Task: estimate the r2SCAN result for YMg4Cu2 in P42/mnm.
Answer: color coordinate L* 86, CIE a* 3, CIELAB b* (+ yellow, − blue) 4 and C* 5

Task: estimate the r2SCAN result for Ca3RhGe3 in Cmcm.
Answer: color coordinate L* 77, CIE a* -3, CIELAB b* (+ yellow, − blue) 8 and C* 9

Q: What does r2SCAN give for NiAu2Sn2 in I41/amd?
A: The color coordinate L* is 84, the CIE a* is 1, the CIELAB b* (+ yellow, − blue) is 7 and the C* is 7.

Task: estimate the r2SCAN result for TiCo4Al3 in I4/mmm.
Answer: color coordinate L* 74, CIE a* -2, CIELAB b* (+ yellow, − blue) -2 and C* 3

Task: estimate the r2SCAN result for Co3CrN4 in I-42m.
Answer: color coordinate L* 79, CIE a* -2, CIELAB b* (+ yellow, − blue) 1 and C* 2

Task: estimate the r2SCAN result for ordered Mg0.8Zn0.2Pd in P4/mmm.
Answer: color coordinate L* 83, CIE a* 1, CIELAB b* (+ yellow, − blue) 10 and C* 10

Task: estimate the r2SCAN result for HfTa2Nb in Immm.
Answer: color coordinate L* 75, CIE a* 11, CIELAB b* (+ yellow, − blue) 7 and C* 13

Q: What does r2SCAN give for LaRhZn2 in Pmmn?
A: The color coordinate L* is 78, the CIE a* is 1, the CIELAB b* (+ yellow, − blue) is 2 and the C* is 2.

Task: estimate the r2SCAN result for ZrTi6Bi6 in P6/mmm.
Answer: color coordinate L* 76, CIE a* 1, CIELAB b* (+ yellow, − blue) -1 and C* 1

Task: estimate the r2SCAN result for Y3Ag3Zn2 in P-62m.
Answer: color coordinate L* 80, CIE a* -4, CIELAB b* (+ yellow, − blue) -3 and C* 5

Q: What does r2SCAN give for Ag3Zn7Al2 in P2/m?
A: The color coordinate L* is 91, the CIE a* is 0.00, the CIELAB b* (+ yellow, − blue) is 0.00 and the C* is 0.00.

Q: What does r2SCAN give for ScVZn4 in F-43m?
A: The color coordinate L* is 80, the CIE a* is -2, the CIELAB b* (+ yellow, − blue) is 1 and the C* is 2.

Task: estimate the r2SCAN result for CaAgGe in Imm2.
Answer: color coordinate L* 77, CIE a* -2, CIELAB b* (+ yellow, − blue) -5 and C* 6

Q: What does r2SCAN give for YCu2Zn2 in P4/nmm?
A: The color coordinate L* is 89, the CIE a* is -4, the CIELAB b* (+ yellow, − blue) is 24 and the C* is 24.

Q: What does r2SCAN give for CaNi2Zn10 in Fmmm?
A: The color coordinate L* is 85, the CIE a* is 0.00, the CIELAB b* (+ yellow, − blue) is 0.00 and the C* is 0.00.

Q: What does r2SCAN give for CaCu6Ga2 in P4/mmm?
A: The color coordinate L* is 87, the CIE a* is -1, the CIELAB b* (+ yellow, − blue) is 7 and the C* is 7.

Q: What does r2SCAN give for TaNi2B2 in I4/mmm?
A: The color coordinate L* is 78, the CIE a* is -1, the CIELAB b* (+ yellow, − blue) is 6 and the C* is 6.

Q: What does r2SCAN give for NiZn2Al in Pmmn?
A: The color coordinate L* is 80, the CIE a* is -2, the CIELAB b* (+ yellow, − blue) is -4 and the C* is 4.

Q: What does r2SCAN give for Ti4SiC2Sb in P-6m2?
A: The color coordinate L* is 75, the CIE a* is -3, the CIELAB b* (+ yellow, − blue) is 7 and the C* is 8.

Q: What does r2SCAN give for Sc3Rh5B2 in P4/mbm?
A: The color coordinate L* is 73, the CIE a* is 3, the CIELAB b* (+ yellow, − blue) is 7 and the C* is 7.

Task: estimate the r2SCAN result for V2In in I4/mmm.
Answer: color coordinate L* 79, CIE a* 1, CIELAB b* (+ yellow, − blue) -1 and C* 1

Task: estimate the r2SCAN result for Ti11Sb5 in I422.
Answer: color coordinate L* 75, CIE a* 5, CIELAB b* (+ yellow, − blue) 5 and C* 7

Task: estimate the r2SCAN result for RhIn3 in Pnma.
Answer: color coordinate L* 79, CIE a* 0.00, CIELAB b* (+ yellow, − blue) 2 and C* 2

Task: estimate the r2SCAN result for Ca2YSnO in P4/mmm.
Answer: color coordinate L* 63, CIE a* -3, CIELAB b* (+ yellow, − blue) -9 and C* 10